DFT results

Compound, Space group, Case, Functional, Remark, Theoretical band gap E_g [eV], experiment
carborundum (SiC), "Cm, No. 8", at 3 GPa, LAK, -, 0.0, "SiC (6H, P63mc) at ambient pressure: band gap = 3.0 eV (298 K)"
TlIn2RbSe4, "P-6m2, No. 187", -1% (10-10) biaxial strain, r²SCAN, -, 1.0, -
Ca2Sr2Sb2Se, "I4/mmm, No. 139", -, WC, -, 1.0, -
Sr2Sc2Sn2O, I4/mmm, -, HSE06, -, 0.0, -
ScHo2Tl3S6, "C2/m, No. 12", -, HSE06, 4f levels left out, 1.7, -
CoYB4, "Pbam, No. 55", -, r²SCAN, -, 0.0, -
VSnO4, "Cmmm, No. 65", -, HSE06, -, 2.7, -
SnGeO4, "P2/c, No. 13", -, HSE06, -, 3.6, -
C2I4O2Pt2, "C2/c, No. 15", at 4 GPa, DD-r²SCANH, -, 2.4, -
ScZrFe2, Fm-3m, -, r²SCAN, -, 0.0, -
AlInZrY, "P4mm, No. 99", -, LDA, -, 0.0, -
CrGa4Fe3Sr8P4O12, "P-42m, No. 111", -, r²SCAN, -, 0.0, -
Sr16BeZn7P16, P1, -, HSEsol, -, 1.4, -
C11H14BrNO3, "P21, No. 4", -, HSE06, -, 5.7, -
Sc0.375Bi0.625VO4, "I41/amd, No. 141", substitutionally disordered alloy, HSE06, -, 4.0, -
Sn6Pb2Se7S, "Cm, No. 8", +1% (010) biaxial strain, r²SCAN+rVV10, -, 0.6, -